Computed values

compound, space group, theory, result
Sc(IO3)3, R-3, r2SCAN+rVV10, C15 13.7 GPa
ScOCl, Pmmn, r2SCAN+rVV10, C11 157 GPa; C12 45.9 GPa; C13 13.0 GPa; C22 146 GPa; C23 14.0 GPa; C33 29.5 GPa
Y2MgC, "P63/mmc, hexagonal", DFT-r2SCAN, C11 122 GPa; C12 40.2 GPa; C13 17.2 GPa; C33 99.8 GPa; C44 15.8 GPa
Bi2MnSe4, "C2/m, monoclinic", r2SCAN+rVV10, C44 5.1 GPa; C55 22.7 GPa; C66 34.4 GPa; C15 -2.7 GPa; C25 1.1 GPa; C35 -0.2 GPa
BaLa2NbN4, "Cmcm, orthorhombic", DFT-r2SCAN, C44 24.0 GPa; C55 55.1 GPa; C66 33.1 GPa
La2PtGa, "P21/m, monoclinic", DFT-r2SCAN, C44 22.1 GPa; C55 11.6 GPa; C66 26.4 GPa; C15 1.1 GPa; C25 6.8 GPa; C35 8.1 GPa
La2WN3, "Immm, orthorhombic", DFT-r2SCAN, C11 183 GPa; C12 75.8 GPa; C13 100 GPa; C22 407 GPa; C23 121 GPa; C33 321 GPa
PdCrTe4, "P2/m, monoclinic", r2SCAN+rVV10, C11 48.3 GPa; C12 28.5 GPa; C13 36.6 GPa; C22 95.8 GPa; C23 38.3 GPa; C33 93.1 GPa
ordered Ga0.5Al0.5As0.5P0.5, "R3m, rhombohedral", DFT-r2SCAN, C11 156 GPa; C12 47.3 GPa; C13 38.1 GPa; C33 167 GPa; C44 44.2 GPa; C14 -13.6 GPa
SrCoAl6, P4/mmm, DFT-r2SCAN, C11 143 GPa; C12 39.2 GPa; C13 50.4 GPa; C33 141 GPa; C44 52.0 GPa; C66 53.4 GPa
Ca2Cu2Sn, "C2/c, monoclinic", DFT-r2SCAN, C44 30.9 GPa; C55 39.6 GPa; C66 24.8 GPa; C15 -11.8 GPa; C25 3.5 GPa; C35 -5.0 GPa
doubly ordered perovskite NaYNiWO6, -, r2SCAN+U and HSE06, C46 -0.5 GPa